[r²SCAN+U and HSE06] SrLaFeTiO6 (F-43m, No. 216) (remark: has imaginary modes): electronic permittivity = 5.10, refractive index = 2.26, birefringence = 0.000, reflectance below the gap = 0.149, electronic polarisability = 16.6 Å³ per formula unit, highest polar longitudinal frequency = 765 cm-1
[r²SCAN] Mn4AuS8 (F-43m, No. 216): magnetic moment = 1.00 μB per atom
[r²SCAN] BaAu3Zn2 (Cmcm, No. 63): formation energy = -0.58 eV per atom
[r²SCAN] PdCu5Ga2 (Pbam, No. 55): interband ε2 (3 eV) = 7.6, interband ε2 (5 eV) = 7.0
[r²SCAN shifted to the HSE06 gap] PrPmO2(O2) (Cm, No. 8) (remark: 4f levels left out): onset of direct absorption at 1 per μm = 5.50 eV, calculated onset above band gap = 0.25 eV, onset of direct absorption at 10 per μm = 5.77 eV, direct absorption at 589 nm = 0.00 per μm, efficiency of an ideal solar cell 0.5 μm thick by direct absorption = 0.0 %
[r²SCAN] Y3Mg3N (Fd-3m, No. 227): field gradient Vzz (Y) = -7.67 ×10²¹ V/m², field gradient's asymmetry (Y) = 0.20, field gradient Vzz (N) = -0.65 ×10²¹ V/m², field gradient's asymmetry (N) = 0.00, quadrupole coupling size (N) = 0.322 MHz, highest NQR line (N) = 0.242 MHz
[r²SCAN] Y2GaS (Cmcm, No. 63), neutral vacancy on the Ga sublattice: change of the net moment by a vacancy = 0.00 μB
[r²SCAN] Sr2Nb5O9 (101) surface (P4/mmm, No. 123), terminated by 2 O over Nb2O2: work function = 3.73 eV